First-principles data

## Hf2Ag3Au (space group P4mm)
r2SCAN results
DOS at the Fermi level (SOC included): 0.31 per eV per atom

## monoclinic RhSnTe4 (space group C2/m, #12)
r2SCAN+rVV10 results
DOS at the Fermi level (SOC included): 0.40 per eV per atom

## orthorhombic Cs4NaAu3 (space group Pmm2, #25)
r2SCAN results
DOS at the Fermi level (SOC included): 0.26 per eV per atom

## Ca4RuSn (space group C2/c)
r2SCAN results
DOS at the Fermi level (SOC included): 0.51 per eV per atom

## monoclinic PdCu4Au (space group P2_1/m, #11)
r2SCAN results
DOS at the Fermi level (SOC included): 0.27 per eV per atom

## hexagonal Hf6Zr2Mn (space group P-62m, #189)
r2SCAN results
DOS at the Fermi level (SOC included): 0.81 per eV per atom
SOC-corrected cohesive energy: 5.58 eV/atom

## Pt3CuAg2 (space group P-3m1)
r2SCAN results
DOS at the Fermi level (SOC included): 0.40 per eV per atom

## tetragonal Hf3TiZn4 (space group P4/mmm, #123)
r2SCAN results
DOS at the Fermi level (SOC included): 0.24 per eV per atom
SOC-corrected cohesive energy: 3.81 eV/atom

## orthorhombic Sr2GaSnSe5 (space group Cmc2_1, #36)
r2SCAN+rVV10 results
DOS at the Fermi level (SOC included): 0.39 per eV per atom

## orthorhombic CaAu2Ge (space group Pnma, #62)
r2SCAN results
DOS at the Fermi level (SOC included): 0.44 per eV per atom

## tetragonal Ba3Ta5O15 (space group P4/mbm, #127)
r2SCAN results
DOS at the Fermi level (SOC included): 0.11 per eV per atom

## orthorhombic ZrPtAl2 (space group Pnma, #62)
r2SCAN results
DOS at the Fermi level (SOC included): 0.15 per eV per atom
SOC-corrected cohesive energy: 5.41 eV/atom

## tetragonal AuSn5Te4 (space group I4/mmm, #139)
r2SCAN+rVV10 results
DOS at the Fermi level (SOC included): 0.29 per eV per atom

## Cd4PoSe3 (space group Pmm2)
r2SCAN+rVV10 results
DOS at the Fermi level (SOC included): 0.007 per eV per atom

## MgZrPt2Al2 (space group P-3m1)
r2SCAN results
DOS at the Fermi level (SOC included): 0.44 per eV per atom
SOC-corrected cohesive energy: 5.08 eV/atom

## La9Sn3C2 (space group P-3m1)
r2SCAN results
DOS at the Fermi level (SOC included): 0.77 per eV per atom